Within r²SCAN+U, MnFeO3 in P-1 is found to have a B0 of 189 GPa.
Within r2SCAN meta-GGA, half-Heusler TiFeSb is found to have a Ti-projected mean phonon frequency of 190 1/cm, a Fe-projected mean phonon frequency of 218 1/cm and a Sb-projected mean phonon frequency of 144 1/cm.
CuScS2 in C2/m was studied in r2SCAN meta-GGA, where its elastic constant C11 equals 151 GPa, its elastic constant C12 equals 63.8 GPa, its elastic constant C13 equals 44.5 GPa, its elastic constant C22 equals 164 GPa, its elastic constant C23 equals 30.0 GPa and its elastic constant C33 equals 116 GPa.
YSc3Rh in Pmmn was studied in r2SCAN meta-GGA, where its reflectivity at 450 nm equals 42 %, its reflectivity at 550 nm equals 50 %, its reflectivity at 633 nm equals 53 % and its reflectivity at 650 nm equals 52 %.